Simulation summary

Q: What does HSE give for the phosphorus-rhenium pair (P_S–Re_Mo) in 2H-molybdenum disulfide (P63/mmc, #194) (remark: shallow levels aren't counted)?
A: The only stable charge is 0 e.

Q: What does HSE give for the fluorine-tantalum pair (F_O–Ta_Sn) in rutile tin dioxide (remark: shallow levels aren't counted)?
A: The only stable charge is 2 e.